crystal, symmetry, system, functional, peak τ-scaled power factor σS²/τ at room temperature [×10¹⁰ W/(m K² s)], peak τ-scaled power factor σS²/τ at 600 K [×10¹⁰ W/(m K² s)], peak τ-scaled power factor σS²/τ at 900 K [×10¹⁰ W/(m K² s)]
GaF2, C2/c, p-type conduction, r2SCAN + spin-orbit coupling, 8.7, 18, 24
Ti(AsO4)F, C2/c, conduction electrons, HSE06 + spin-orbit coupling, 14, 20, 20
Ga2S3, I41md, conduction electrons, HSE06 + spin-orbit coupling, 13, 34, 52
K2MoO4, C2/m, p-type conduction, HSE06 + spin-orbit coupling, 5.5, 8.3, 9.7